YAu2Zn6 (P4/mmm) | r2SCAN meta-GGA | ΔEf: -0.33 eV atom⁻¹
Mg3Ag (P63/mmc) | r2SCAN meta-GGA | ΔEf: -0.11 eV atom⁻¹
ScTi2PtN (I4/mcm, #140) | r2SCAN meta-GGA | ΔEf: -1.44 eV atom⁻¹
InAl2NAs2 (Immm) | r2SCAN meta-GGA (remark: doubtful: it relaxed to a cell whose proportions differ from the given one's by over 8%) | ΔEf: -0.14 eV atom⁻¹
CdGa2SiP4 (I-4, #82) | r2SCAN meta-GGA | ΔEf: -0.37 eV atom⁻¹
RbNaHfCl6 (P-31c, #163) | r2SCAN+rVV10 | ΔEf: -2.24 eV atom⁻¹
Hf3Zr2TiAu6 (Cmm2, #35) | r2SCAN meta-GGA | ΔEf: -0.56 eV atom⁻¹
Mn3Si2O10 (Pnnm, #58) | r2SCAN+U | ΔEf: -2.27 eV atom⁻¹
Y4PS2 (C2/m, #12) | r2SCAN meta-GGA | ΔEf: -1.78 eV atom⁻¹
Ti2Se3 (P2_1/m, #11) | GAM (remark: doubtful: it includes the strain energy of another functional's geometry) | ΔEf: -0.65 eV atom⁻¹
Sr2SH2 (I4/mmm, #139) | PET-MAD-S 1.6 (machine-learned potential) | ΔEf: -1.31 eV atom⁻¹
B2 TiPt (Pm-3m, #221) | HSE06 hybrid DFT | ΔEf: -0.86 eV atom⁻¹
SmYbHf2Si8C3N11 (P1, #1) | r2SCAN meta-GGA | ΔEf: -1.27 eV atom⁻¹
Sr2Al3Sn (R-3m, #166) | r2SCAN meta-GGA | ΔEf: -0.37 eV atom⁻¹
K5Na3O4 (Imm2) | DFT-LDA (remark: doubtful: it includes the strain energy of another functional's geometry) | ΔEf: -1.38 eV atom⁻¹
TiTaS4 (Pmc21) | rev-vdW-DF2 | ΔEf: -1.26 eV atom⁻¹
Mg4In3 (I4/mmm, #139) | r2SCAN meta-GGA | ΔEf: -0.07 eV atom⁻¹
Ca2Pt4Si3Sb (P-4m2, #115) | r2SCAN meta-GGA | ΔEf: -0.90 eV atom⁻¹
CuSn2Sb (R3m) | BEEF-vdW (remark: doubtful: it includes the strain energy of another functional's geometry) | ΔEf: 0.13 eV atom⁻¹
cadmium indium selenide (P-3m1, #164) | HSE06+D3 | ΔEf: -0.57 eV atom⁻¹
WNi3 (Cm, #8) | r2SCAN meta-GGA | ΔEf: -0.05 eV atom⁻¹
lithium indium diselenide (I4_1/amd, #141) | MS2 (remark: doubtful: it includes the strain energy of another functional's geometry) | ΔEf: -0.83 eV atom⁻¹
PdNi4Ag (F-43m) | DFT (PBEsol) | ΔEf: 0.11 eV atom⁻¹
lead fluoride (P6_3/mmc, #194) | r2SCAN meta-GGA | ΔEf: -2.45 eV atom⁻¹ [measured: PbF2 (phase not stated): formation enthalpy = -677 kJ/mol (298.15 K)]